First-principles data

## CoTa2F12·2H2O (space group P-1)
r²SCAN+rVV10 results
conventional cell volume (Z = 2): 500.6 Å³
volume per atom: 11.92 Å³

## Zn2ZrS4 (space group Pnnm)
r²SCAN+rVV10 results
cell volume: 1439 Å³
number of formula units Z: 10

## Ag12Al5Ga (space group P-62m)
DFT-PBEsol results
unit cell volume (Z = 1): 289.9 Å³

## WMoSeTe3 (space group P3m1)
rev-vdW-DF2 results
conventional cell volume: 144.7 Å³
number of formula units Z: 1

## Cd3ZnSe3Te (space group Cm)
PET-OMAD-S (machine-learned potential) results
cell volume V: 449.0 Å³
number of formula units Z: 2
volume per atom: 28.06 Å³

## TaPdGe (space group P-62m)
PET-OMat-S (machine-learned potential) results
volume of the conventional unit cell (9 atoms): 144.8 Å³

## Sc2GaAlO6 (space group P-6m2)
DFT-PBE results
unit-cell volume (10 atoms): 110.5 Å³

## PtNi7 (space group P-6m2)
EAM (force field) results
cell volume: 88.97 Å³
number of atoms in the cell: 8

## PbCu2O2 (space group C2/c)
DFT (r2SCAN) results
unit cell volume (20 atoms): 300.6 Å³
volume per atom: 15.03 Å³

## TaNb5C5 (space group Cm)
DFT-PBEsol results
unit cell volume (22 atoms): 264.0 Å³
volume per atom: 12.00 Å³

## L12 VCo3
DFT (LDA) results
conventional cell volume (4 atoms): 40.51 Å³
volume per atom: 10.13 Å³

## SrCu2Se2 (space group Pnma)
DFT (r2SCAN) results
unit cell volume: 408.2 Å³
number of formula units Z: 4

## Pd2TeS3 (space group Pc)
rev-vdW-DF2 results
volume of the conventional unit cell: 242.7 Å³
number of formula units Z: 2

## Zr2Co2Pb (space group P4/mbm)
DFT (r2SCAN) results
unit-cell volume (10 atoms): 179.2 Å³
volume per atom: 17.92 Å³

## TiNbMo5 (space group Fmm2)
DFT-PBEsol results
conventional cell volume (28 atoms): 439.3 Å³
volume per atom: 15.69 Å³

## cubic BaFeO3 (space group Pm-3m)
MS2 results
conventional cell volume: 59.84 Å³
number of formula units Z: 1

## ZnBeSe2 (space group I-42d)
DFT (r2SCAN) results
volume of the unit cell (Z = 4): 316.2 Å³

## Bi2MgO6 (space group P42/mnm)
DFT (r2SCAN) results
conventional cell volume: 229.0 Å³
number of atoms in the cell: 18

## CaTa3ON5 (space group Iba2)
hybrid DFT (HSE06) results
volume of the unit cell: 988.0 Å³
number of formula units Z: 8

## Zr2CN (space group R-3m)
DFT (r2SCAN) results
unit cell volume (hexagonal axes, Z = 3): 150.8 Å³
volume per atom: 12.57 Å³

## Co3Ni2Si10 (space group Immm)
DFT-PBE results
volume of the conventional unit cell (30 atoms): 388.2 Å³

## In2PN (space group P-4m2)
MACE-MPA-0+D3(BJ) (machine-learned potential) results
unit cell volume: 79.40 Å³
number of atoms in the cell: 4

## AlTi2N3 (space group I4/mmm)
DFT (r2SCAN) results
unit cell volume (12 atoms): 109.6 Å³

## SbAlNP (space group R3m)
DFT (LDA) results
cell volume V (hexagonal axes, 12 atoms): 216.7 Å³

## TaWMo2 (space group Immm)
PET-OMat-S (machine-learned potential) results
conventional cell volume (8 atoms): 131.4 Å³

## Mg3TiRh4 (space group P4/mmm)
DFT (r2SCAN) results
unit cell volume: 116.7 Å³
number of atoms in the cell: 8

## HfZrTaTe2Se4 (space group Cm)
HSE06+D3(BJ) results
unit cell volume: 433.9 Å³
number of formula units Z: 2

## Li2SnTeO6 (space group R3)
DFT (r2SCAN) results
conventional cell volume (hexagonal axes, Z = 3): 309.3 Å³

## Cd2P2Se6 (space group R-3)
r²SCAN+D4 results
unit cell volume (hexagonal axes): 751.8 Å³
number of formula units Z: 3

## VReBr6 (space group P-31m)
r²SCAN+U+rVV10 results
unit-cell volume (Z = 1): 225.5 Å³

## ordered TaS0.5Se1.5 (space group Cm)
PBE+D3(BJ) results
cell volume (24 atoms): 495.9 Å³
volume per atom: 20.66 Å³

## In2AlP2Sb (space group P-3m1)
PET-MAD-S 1.6 (machine-learned potential) results
conventional cell volume (6 atoms): 128.4 Å³
volume per atom: 21.41 Å³